{"compound": "a-Hf0.52Al0.31Si0.17O1.845", "method": "r2SCAN+rVV10", "remark": "a learned potential made the glass", "Cahill-Pohl lower limit to the thermal conductivity at 300 K [W/m·K]": 1.0, "high-temperature amorphous limit of thermal conductivity (Cahill–Pohl) [W/m·K]": 1.2, "speed of sound (longitudinal) [km/s]": 5.42, "shear wave velocity [km/s]": 2.89}
{"compound": "a-Bi0.5Ta0.5O2", "method": "r2SCAN+rVV10", "remark": "a learned potential made the glass", "Cahill-Pohl lower limit to the thermal conductivity at 300 K [W/m·K]": 0.59, "high-temperature amorphous limit of thermal conductivity (Cahill–Pohl) [W/m·K]": 0.61, "speed of sound (longitudinal) [km/s]": 3.26, "shear wave velocity [km/s]": 1.77}
{"compound": "a-Ta0.65Al0.27Hf0.08O2.19", "method": "r2SCAN+rVV10", "remark": "a learned potential made the glass", "Cahill-Pohl lower limit to the thermal conductivity at 300 K [W/m·K]": 0.83, "high-temperature amorphous limit of thermal conductivity (Cahill–Pohl) [W/m·K]": 0.91, "speed of sound (longitudinal) [km/s]": 4.38, "shear wave velocity [km/s]": 2.41}
{"compound": "a-Si–B–H (73 at.% Si, 11 at.% B and 16 at.% H, 2.262 g/cm3)", "method": "r2SCAN+rVV10", "remark": "a learned potential made the glass", "Cahill-Pohl lower limit to the thermal conductivity at 300 K [W/m·K]": 1.2, "high-temperature amorphous limit of thermal conductivity (Cahill–Pohl) [W/m·K]": 1.4, "speed of sound (longitudinal) [km/s]": 7.66, "shear wave velocity [km/s]": 4.35}
{"compound": "a-LaAlOxNy (La:Al = 52:48, O:N = 71:29)", "method": "r2SCAN+rVV10", "remark": "a learned potential made the glass", "Cahill-Pohl lower limit to the thermal conductivity at 300 K [W/m·K]": 0.88, "high-temperature amorphous limit of thermal conductivity (Cahill–Pohl) [W/m·K]": 0.99, "speed of sound (longitudinal) [km/s]": 5.28, "shear wave velocity [km/s]": 2.71}
{"compound": "a-Zn0.69In0.24W0.07O1.26", "method": "r2SCAN+rVV10", "remark": "a learned potential made the glass", "Cahill-Pohl lower limit to the thermal conductivity at 300 K [W/m·K]": 0.87, "high-temperature amorphous limit of thermal conductivity (Cahill–Pohl) [W/m·K]": 0.96, "speed of sound (longitudinal) [km/s]": 4.77, "shear wave velocity [km/s]": 2.30}
{"compound": "a-Al0.53Y0.47O1.5", "method": "r2SCAN+rVV10", "remark": "a learned potential made the glass", "Cahill-Pohl lower limit to the thermal conductivity at 300 K [W/m·K]": 1.1, "high-temperature amorphous limit of thermal conductivity (Cahill–Pohl) [W/m·K]": 1.3, "speed of sound (longitudinal) [km/s]": 6.21, "shear wave velocity [km/s]": 3.42}
{"compound": "a-Ti0.66W0.22Nb0.12O2.28", "method": "r2SCAN+rVV10", "remark": "a learned potential made the glass", "Cahill-Pohl lower limit to the thermal conductivity at 300 K [W/m·K]": 0.93, "high-temperature amorphous limit of thermal conductivity (Cahill–Pohl) [W/m·K]": 1.0, "speed of sound (longitudinal) [km/s]": 4.89, "shear wave velocity [km/s]": 2.66}
{"compound": "a-SiZrHfAlOxNy (Si:Zr:Hf:Al = 30:27:24:19, O:N = 69:31)", "method": "r2SCAN+rVV10", "remark": "a learned potential made the glass", "Cahill-Pohl lower limit to the thermal conductivity at 300 K [W/m·K]": 1.1, "high-temperature amorphous limit of thermal conductivity (Cahill–Pohl) [W/m·K]": 1.3, "speed of sound (longitudinal) [km/s]": 5.86, "shear wave velocity [km/s]": 3.14}
{"compound": "a-Ta0.52Ba0.19Ti0.17Zr0.12O2.07", "method": "r2SCAN+rVV10", "remark": "a learned potential made the glass", "Cahill-Pohl lower limit to the thermal conductivity at 300 K [W/m·K]": 0.77, "high-temperature amorphous limit of thermal conductivity (Cahill–Pohl) [W/m·K]": 0.83, "speed of sound (longitudinal) [km/s]": 4.29, "shear wave velocity [km/s]": 2.24}
{"compound": "a-LaSiAlOxNy (La:Si:Al = 36:34:30, O:N = 85:15)", "method": "r2SCAN+rVV10", "remark": "a learned potential made the glass", "Cahill-Pohl lower limit to the thermal conductivity at 300 K [W/m·K]": 0.94, "high-temperature amorphous limit of thermal conductivity (Cahill–Pohl) [W/m·K]": 1.1, "speed of sound (longitudinal) [km/s]": 5.53, "shear wave velocity [km/s]": 2.81}
{"compound": "a-HfLaZrOxNy (Hf:La:Zr = 40:36:24, O:N = 75:25)", "method": "r2SCAN+rVV10", "remark": "a learned potential made the glass", "Cahill-Pohl lower limit to the thermal conductivity at 300 K [W/m·K]": 0.81, "high-temperature amorphous limit of thermal conductivity (Cahill–Pohl) [W/m·K]": 0.88, "speed of sound (longitudinal) [km/s]": 4.70, "shear wave velocity [km/s]": 2.39}